Within HSE06+SOC, hole carriers in MgZnSnF6 (space group P312) is found to have a Seebeck coefficient at 600 K (doping 1e+18 per cm³) of 675 μV/K, a Seebeck coefficient at 600 K (doping 1e+19 per cm³) of 477 μV/K, a Seebeck coefficient at 600 K (doping 1e+20 per cm³) of 284 μV/K and a Seebeck coefficient at 600 K (doping 1e+21 per cm³) of 123 μV/K.

Li3BiSe3S (space group Cm) was studied in PET-MAD-S 1.6 (machine-learned potential), where its formation energy equals -0.83 eV per atom.

Within r2SCAN, K3Li2IO6 (space group C2/m) is found to have a quadrupole coupling size (I) of 38.2 MHz and a highest NQR line (I) of 11.5 MHz.

Within r2SCAN, CoNi12Ga3 (space group P4/mmm) is found to have a mean Bader charge (Co) of 0.25 e, a mean Bader charge (Ni) of -0.13 e and a mean Bader charge (Ga) of 0.45 e.

Within G₀W₀@r2SCAN+U, LiNi3O4 (space group C2/m) (start: r²SCAN+U) is found to have a splitting of the conduction edge between the spins by G0W0 from r2SCAN+U of 1.45 eV and a splitting of the valence edge between the spins by G0W0 from r2SCAN+U of 0.47 eV.

Li3Tl3CdI8 (space group R-3m) was studied in r2SCAN+rVV10, where its formation energy equals -0.95 eV per atom.

Within HSE06, SnGe5Se3Te3 (space group Cm) (remark: doubtful: it includes the strain energy of another functional's geometry) is found to have a formation energy of -0.14 eV per atom.

A Zn_Cu center in Pt3CuAl2 (space group P4/mmm) (1 out of 4) was studied in r2SCAN+SOC, where its substitution energy equals -0.58 eV.

Ga2Al2BP5 (space group R3m) (+1.5% biaxial strain in the (10-10) plane, other dimensions held) was studied in r2SCAN (remark: doubtful), where its static dielectric constant equals 10.7.

SrAuIn2 (space group Cmcm) was studied in r2SCAN, where its states at Fermi level with spin-orbit coupling equals 0.32 per eV per atom.

Within r2SCAN, ZrNbNiP (space group P2_1/m) is found to have a nearest neighbours (Ni–P) of 2.25 Å, a nearest neighbours (Nb–P) of 2.58 Å and a nearest neighbours (Zr–Ni) of 2.70 Å.

AuNpO2(TeO3)2 (space group C2/m) was studied in r2SCAN+SOC, where its valence spin splitting equals 0.00 meV, its valence spin splitting coefficient α equals 0.00 eV Å, its conduction spin splitting equals 0.00 meV and its conduction spin splitting coefficient α equals 0.00 eV Å.

Within r2SCAN, Ca3Cu4 (space group Cmcm) (remark: metallic, and in good metals electrons carry most of the heat) is found to have a bulk over shear modulus of 2.39, a longitudinal sound speed of 4.34 km/s, a transverse sound speed of 2.25 km/s, a mean sound speed of 2.52 km/s, a Debye temperature of 272 K and a minimum lattice thermal conductivity of 0.65 W/(m K).

The (102) surface of LiTl2CuSe4 (space group I-4) was studied in r2SCAN, where its surface energy equals 0.38 J/m².

C6H8O4Zn (space group P2/c) was studied in r2SCAN+SOC, where its valence spin splitting equals 0.00 meV, its valence spin splitting coefficient α equals 0.00 eV Å, its conduction spin splitting equals 0.00 meV and its conduction spin splitting coefficient α equals 0.00 eV Å.

Within r2SCAN, a Ge_In center in ordered In0.5Al0.5Bi (space group I-42d) (1 out of 8) is found to have a substitution energy of 1.05 eV.

Na3GdBr6 (space group P2_1/c) was studied in r2SCAN+rVV10, where its mean phonon frequency (Na) equals 127 cm-1, its mean phonon frequency (Gd) equals 107 cm-1 and its mean phonon frequency (Br) equals 91 cm-1.

Within HSE06, a H_i center in platinum disulfide (space group R-3m) is found to have a transition level above valence band (+1/0) of 1.15 eV, a transition level below conduction band (+1/0) of 0.61 eV, a transition level above valence band (0/-1) of 1.47 eV and a transition level below conduction band (0/-1) of 0.29 eV.

K4LaNp3S8 (space group R-3m) was studied in r2SCAN+rVV10, where its electron effective mass equals 0.54 electron masses.

ScMgCuGa (space group F-43m) was studied in r2SCAN, where its states at the Fermi level equals 0.32 per eV per atom.

Within r2SCAN+rVV10, EuAuSb (space group P6_3/mmc) is found to have a states at Fermi level with spin-orbit coupling of 0.23 per eV per atom.

Within r2SCAN with HSE06 band edges, a v_Cu center in ordered CuInSe0.5S1.5 (space group C2) (at the chemical potential limit most favorable to the defect) is found to have a formation energy with Fermi level in mid gap of 0.28 eV.

K2LiGaF6 (space group Fm-3m) was studied in vdW-DF3-opt2, where its volume equals 12.6 Å³ per atom.

MgIn2IrO6 (space group R3) was studied in r2SCAN, where its magnetic moment equals 0.00 μB per atom.